DFT results

formula; symmetry; method; result
Sr2InSn intermetallic; P2_1/m; r2SCAN; "shortest In–Sn bond length 2.96 angstrom; shortest Sr–Sn bond length 3.48 angstrom"
TaMnNi2 intermetallic; P4/mmm; r2SCAN; "closest Ni–Ni contact distance 2.58 angstrom; shortest Ta–Mn bond length 2.58 angstrom"
Zr3RuB7; Cmcm; r2SCAN; "closest B–B contact distance 1.75 angstrom; shortest Ru–B bond length 2.26 angstrom; shortest Zr–B bond length 2.50 angstrom"
PdAu2Bi intermetallic; P4/mmm; r2SCAN; "closest Au–Au contact distance 2.68 angstrom; shortest Pd–Bi bond length 2.85 angstrom"